DFT results

r2SCAN+rVV10 predicts that Tl2HfSe3 (space group P21/m) has a cell volume V of 333.1 Å³, a number of formula units Z of 2 and a volume per atom of 27.76 Å³.
PET-OMat-S (machine-learned potential) gives NpAsS (space group P4/nmm) a cell volume V of 120.8 Å³ and a number of atoms in the cell of 6.
rev-vdW-DF2 predicts that CuGeAl2Te5 (space group P3m1) has a unit cell volume of 228.8 Å³ and a number of atoms in the cell of 9.
MACE-MPA-0 (machine-learned potential) gives Ge2Sn4Se5Te (space group P3m1) a conventional cell volume (Z = 1) of 328.7 Å³ and a volume per atom of 27.39 Å³.
r2SCAN+U+rVV10 gives Tl2VBr5Cl (space group I4mm) a cell volume V of 513.2 Å³ and a number of atoms in the cell of 18.
r2SCAN predicts that BaZn9Al2 (space group I41/amd) has a unit-cell volume (Z = 4) of 815.5 Å³.
r2SCAN+rVV10 gives Na2PbGeBr6 (space group R3) a volume of the unit cell (hexagonal axes) of 920.4 Å³, a number of formula units Z of 3 and a volume per atom of 30.68 Å³.
PBEsol predicts that Rb2Ag2ZrSe4 (space group C222) has a volume of the conventional unit cell (Z = 2) of 520.2 Å³.
r2SCAN gives Co3AuSn2 (space group P-3m1) a unit-cell volume (6 atoms) of 88.52 Å³ and a volume per atom of 14.75 Å³.
r2SCAN predicts that Ba2LaTaO6 (space group R-3) has a unit-cell volume (hexagonal axes) of 485.9 Å³ and a number of formula units Z of 3.
r2SCAN+rVV10 predicts that La2GeTe4 (space group C2/m) has a unit cell volume of 3618 Å³ and a number of atoms in the cell of 112.
r2SCAN gives Ba2MgHgO4 (space group P2/m) a unit cell volume of 188.4 Å³, a number of atoms in the cell of 8 and a volume per atom of 23.56 Å³.
r2SCAN+rVV10 gives CrNb2SiO10 (space group P-4) a unit-cell volume (Z = 1) of 172.2 Å³.
r2SCAN+U gives K2CoVO4(OH) (space group Cc) a conventional cell volume (40 atoms) of 616.4 Å³ and a volume per atom of 15.41 Å³.
PET-MAD-S 1.6 (machine-learned potential) gives RaPtBr3Cl3 (space group Cm) a unit cell volume (Z = 2) of 481.5 Å³.
r2SCAN gives CaGaAsO (space group P63mc) a volume of the conventional unit cell of 150.9 Å³, a number of atoms in the cell of 8 and a volume per atom of 18.86 Å³.
r2SCAN gives Al8Pb (space group I4/mmm) a unit cell volume of 321.6 Å³ and a number of formula units Z of 2.
HSE06+D3 gives Sn6H16O4P2 (space group P-1) a unit cell volume of 456.3 Å³ and a number of formula units Z of 1.
r2SCAN predicts that MgZn2WN4 (space group I-42m) has a cell volume of 198.6 Å³ and a number of atoms in the cell of 16.
SCAN gives Hf2MoPd (space group P4/mmm) a volume of the conventional unit cell (Z = 1) of 70.49 Å³.
PBEsol predicts that Cd2TeSe (space group P-4m2) has a unit cell volume of 124.6 Å³ and a number of formula units Z of 1.
SevenNet-l3i5 (machine-learned potential) gives YCuS2 (space group P3m1) a cell volume of 81.74 Å³ and a number of formula units Z of 1.
r2SCAN gives Y3AlO (space group Pm-3m) a unit cell volume of 105.1 Å³ and a number of atoms in the cell of 5.
r2SCAN gives DyPdZn (space group P-62m) a volume of the conventional unit cell of 174.0 Å³ and a number of atoms in the cell of 9.